Q: What does r2SCAN+rVV10 give for Re6Te3Se8 (No. 1)?
A: The formation enthalpy is -0.3 eV/atom.

Task: estimate the BEEF-vdW result for BaPdH3 (No. 221).
Answer: formation enthalpy -0.4 eV/atom

Task: estimate the r2SCAN result for double perovskite Ba2YSbO6.
Answer: formation enthalpy -3.0 eV/atom

Q: What does PBEsol give for calcite LuBO3?
A: The formation enthalpy is -3.1 eV/atom.

Task: estimate the HSEsol result for Tl2GeS3 (No. 2).
Answer: formation enthalpy -0.4 eV/atom

Task: estimate the HSE06 result for ScGeO2N (No. 12).
Answer: formation enthalpy -2.0 eV/atom

Task: estimate the r2SCAN+rVV10 result for GeSiH2Cl6 (P3).
Answer: formation enthalpy -1.0 eV/atom

Task: estimate the PBEsol result for TaWCu2 (No. 225).
Answer: formation enthalpy 0.4 eV/atom

Q: What does PBEsol give for Ta2VN3 (No. 187)?
A: The formation enthalpy is -1.3 eV/atom.

Task: estimate the HSEsol result for K2PdAs2 (Cmcm).
Answer: formation enthalpy -0.6 eV/atom

Q: What does r2SCAN+rVV10 give for FeHf4I4 (No. 72)?
A: The formation enthalpy is -0.5 eV/atom.

Task: estimate the r2SCAN result for PbCuO2 (Imma).
Answer: formation enthalpy -1.0 eV/atom

Task: estimate the revTPSS result for InAl2P2Sb (No. 156) (remark: doubtful: it includes the strain energy of another functional's geometry).
Answer: formation enthalpy -0.2 eV/atom

Task: estimate the PBEsol result for ScB3N4 (P-43m).
Answer: formation enthalpy -0.8 eV/atom

Task: estimate the PBE result for Np2P (P-3m1).
Answer: formation enthalpy -0.8 eV/atom

Task: estimate the PBEsol result for Hf2CuAl (No. 123).
Answer: formation enthalpy -0.2 eV/atom

Task: estimate the r2SCAN+rVV10 result for Ba2AgSb (No. 225).
Answer: formation enthalpy -0.9 eV/atom

Q: What does r2SCAN give for LiThTeF3 (P-6m2)?
A: The formation enthalpy is -3.1 eV/atom.

Task: estimate the r2SCAN+D4 result for Cd2OF2 (No. 122).
Answer: formation enthalpy -1.9 eV/atom

Task: estimate the r2SCAN result for IrPdP6 (No. 12).
Answer: formation enthalpy -0.5 eV/atom

Task: estimate the r2SCAN+rVV10 result for Eu(OH)3 (No. 11).
Answer: formation enthalpy -1.9 eV/atom
In the lab, Eu(OH)3 (P63/m) shows a formation enthalpy of -1332 kJ/mol, or -1.972 eV/atom (298 K).

Q: What does HSEsol give for Ca2CuZn2P3 (No. 194)?
A: The formation enthalpy is -0.9 eV/atom.

Q: What does r2SCAN+rVV10 give for P5N5Br10 (No. 1)?
A: The formation enthalpy is -0.4 eV/atom.

Q: What does r2SCAN give for CaBi2ThO6 (No. 2)?
A: The formation enthalpy is -2.5 eV/atom.

Q: What does r2SCAN+rVV10 give for Hg3SO4 (No. 5)?
A: The formation enthalpy is -0.9 eV/atom.

Q: What does HSE06 give for KLi2PS4 (No. 121)?
A: The formation enthalpy is -1.1 eV/atom.

Q: What does HSE06 give for NaY(O2)2 (No. 70)?
A: The formation enthalpy is -1.8 eV/atom.

Task: estimate the r2SCAN+rVV10 result for Pd3BrCl5 (No. 2).
Answer: formation enthalpy -0.6 eV/atom

Q: What does r2SCAN give for CoMnS2 (No. 186)?
A: The formation enthalpy is -0.8 eV/atom.

Task: estimate the r2SCAN+rVV10 result for CuBC4N4 (No. 215).
Answer: formation enthalpy 0.2 eV/atom

Task: estimate the r2SCAN result for Ba5Ta4O15 (No. 164).
Answer: formation enthalpy -3.3 eV/atom

Task: estimate the vdW-DF3-opt2 result for SrI2 (No. 58).
Answer: formation enthalpy -1.7 eV/atom
Experimentally, SrI2 (Pbca) has a formation enthalpy of -561.49 kJ/mol, or -1.9398 eV/atom (single crystal, 298.15 K, solution calorimetry).